First-principles data

r²SCAN+rVV10 run on Tl2CdSiS4 [I-42m] finished: net magnetic moment = 0.00 μB/atom
r²SCAN+D4 run on Hg6S3F2 [Fmm2] finished: net magnetic moment = 0.00 μB/atom
r2SCAN run on ordered Cs0.4Li0.6I [C2/m] finished: net magnetic moment = 0.00 μB/atom
PBE run on PtBa2P2 [Cmc2_1] finished: net magnetic moment = 0.00 μB/atom
r2SCAN run on NiRuIr2 [I4/mmm] finished: net magnetic moment = 0.00 μB/atom
r²SCAN+rVV10 run on Rb2Au3TlSb2 [R-3m] finished: net magnetic moment = 0.00 μB/atom
r²SCAN+rVV10 run on cesium silver antimony iodide (Cs2AgSbI6) [R-3] finished: net magnetic moment = 0.00 μB/atom
PBE run on half-Heusler BiRhHf finished: net magnetic moment = 0.00 μB/atom
r2SCAN run on Pd2HgS3 [P-3m1] finished: net magnetic moment = 0.00 μB/atom
r2SCAN run on La3Li5 [P4/mmm] finished: net magnetic moment = 0.00 μB/atom
r2SCAN run on VSb [Cmcm] finished: net magnetic moment = 0.00 μB/atom
PBEsol run on ordered LaI2.25Br0.75 [P1] finished: net magnetic moment = 0.00 μB/atom
r²SCAN+rVV10 run on In2LiSbO6 [Pmn2_1] finished: net magnetic moment = 0.00 μB/atom
r²SCAN+U+rVV10 run on IrFeSeCl5 [P-1] (remark: the magnetic order is undecided) finished: net magnetic moment = 0.00 μB/atom
PBE run on ZnPd2Mn [I4/mmm] finished: net magnetic moment = 0.00 μB/atom
r²SCAN+rVV10 run on CuLu2LiTe4 [P-1] finished: net magnetic moment = 0.00 μB/atom
r2SCAN run on Ga6Zr2H [Amm2] finished: net magnetic moment = 0.00 μB/atom
r2SCAN run on ReVO6 [C2] finished: net magnetic moment = 0.00 μB/atom
r2SCAN run on beryllium hydroxide (Be(OH)2) [P3_1] finished: net magnetic moment = 0.00 μB/atom
PBE run on Ir5TaBaB2 [I4/mmm] finished: net magnetic moment = 0.00 μB/atom
r2SCAN run on Bi2Te3O9 [P6_3/m] finished: net magnetic moment = 0.00 μB/atom
r²SCANh run on MgKAs [P4/nmm] finished: net magnetic moment = 0.00 μB/atom
r²SCAN+rVV10 run on BiTlGe2Se6 [P1] finished: net magnetic moment = 0.00 μB/atom
r²SCAN+rVV10 run on Mg3Ge2O5(OH)4 [P31m] finished: net magnetic moment = 0.00 μB/atom
r2SCAN run on tribarium tungstate (Ba3WO6) [P-1] finished: net magnetic moment = 0.00 μB/atom
PBE run on NiVNb [Cmcm] finished: net magnetic moment = 0.00 μB/atom
r²SCAN+D4 run on P5Cl3O9 [Cm] finished: net magnetic moment = 0.00 μB/atom
PBE run on Mg5CeAs4 [C2/m] finished: net magnetic moment = 0.15 μB/atom
HSEsol run on LuTlSe2 [R-3m] finished: net magnetic moment = 0.00 μB/atom
r²SCAN+U run on CrCu2O5 [I4_1/a] finished: net magnetic moment = 0.00 μB/atom
HSE06 run on W2BaRaO8 [I-4] finished: net magnetic moment = 0.00 μB/atom
r2SCAN run on GaCaLi [Pnma] finished: net magnetic moment = 0.00 μB/atom